Computed values

Task: estimate the r2SCAN meta-GGA result for FeSnF5 (space group I4).
Answer: volume of the unit cell (Z = 2) 218.7 Å³

Q: What does MACE-MPA-0 (machine-learned potential) give for MgGaVS3Se (space group Cm)?
A: The volume of the unit cell is 660.7 Å³ and the number of formula units Z is 4.

Task: estimate the r²SCAN+rVV10 result for monoclinic Ba2PrPaS6 (barium praseodymium protactinium sulfide) (space group P2_1/c).
Answer: volume of the unit cell (Z = 2) 574.8 Å³

Q: What does BLYP give for hexagonal BaPdO3 (barium palladium oxide) (space group P6_3mc)?
A: The volume of the unit cell (10 atoms) is 164.6 Å³ and the volume per atom is 16.46 Å³.

Q: What does r2SCAN meta-GGA give for rhombohedral Lu2Rh3Ge (lutetium rhodium germanide) (space group R-3m)?
A: The volume of the unit cell (hexagonal axes, Z = 3) is 306.5 Å³.

Task: estimate the rSCAN result for trigonal ordered Cs0.5Li0.5Te0.5Se0.5 (space group P3m1).
Answer: volume of the unit cell 148.0 Å³, number of atoms in the cell 4 and volume per atom 36.99 Å³

Task: estimate the HISS+SOC result for rhombohedral intermetallic Cu2Ni3Sn2 (space group R-3m).
Answer: volume of the unit cell (hexagonal axes, 21 atoms) 288.0 Å³

Q: What does r²SCAN+rVV10 give for triclinic C32H28N6NiO4 (space group P-1)?
A: The volume of the unit cell is 667.4 Å³ and the number of atoms in the cell is 71.